Calculations on the (110) facet of Bi2Pt2O7 pyrochlore (terminated by 2 O over BiPt) with DFT (r2SCAN) yield a work function of 5.2 eV.
With r²SCAN+rVV10, we obtain for the (110) facet of cubic TaMnFeSn (F-43m) (8.6 Å thick film) a work function of 4.6 eV.
Calculations on the (100) facet of tetragonal Sc2Cu2Sn (P4/mbm) (10.6 Å thick film) with DFT-LDA yield a work function of 3.7 eV.
Calculations on the (10-1) facet of monoclinic La2YHfAs4 (P2/m) (terminated by As over LaY) with r²SCAN+rVV10 yield a work function of 3.1 eV.
Calculations on the (110) surface of PdGa5 (I4/mcm) (ending in Ga over PdGa) with DFT (r2SCAN) yield a work function of 4.1 eV.
With r²SCAN+rVV10, we obtain for the (100) surface of CdPbAs8 (P-1) a work function of 4.8 eV.
Calculations on the (10-10) facet of hexagonal Sr2Ag3In6 (P-62m) (7.3 Å thick film) with DFT (PBEsol) yield a work function of 3.5 eV.
With DFT (r2SCAN), we obtain for the (001) facet of orthorhombic YbNi (Pnma) (terminated by YbNi over YbNi) a work function of 3.0 eV.
With DFT (r2SCAN), we obtain for the (010) facet of monoclinic BaCuCrTe3 (P2_1/m) (10.5 Å thick film) a work function of 4.1 eV.
With DFT (r2SCAN), we obtain for the (012) facet of monoclinic ordered NiGe0.75Si0.25 (P2_1/m) (non-spin-polarized) a work function of 4.7 eV.
With HISS, we obtain for a (110) thin film of Ti2VSn (with a thickness of about 12 Å, orientation given in the ordered crystal's own axes) (remark: doubtful: a missing or small moment may come from starting with too little spin, or none) a work function of 4.6 eV.
Calculations on the (001) facet of orthorhombic TaV4B6 (Cmmm) (terminated by V2B4 over TaV2B2) with DFT (r2SCAN) yield a work function of 4.6 eV.
With DFT (r2SCAN), we obtain for the (001) surface of La3Ga2Sn3 (Cmcm) (ending in LaSn3 over Ga) a work function of 3.8 eV.
With DFT (r2SCAN), we obtain for a (010) thin film of WIrCo2 (thickness ≈ 9 Å, indexed as {10-10} in the underlying hexagonal cell) (remark: doubtful) a work function of 5.0 eV.
Calculations on the (130) surface of Ba4Y2Cu5FeO14 (Cmmm) (ending in O over O, O, O, BaCu and YCu) with DFT (r2SCAN) yield a work function of 5.3 eV.
Calculations on the (001) facet of orthorhombic Ba3ZnAl4 (Pmmn) (terminated by Ba over ZnAl2) with DFT (r2SCAN) yield a work function of 2.4 eV.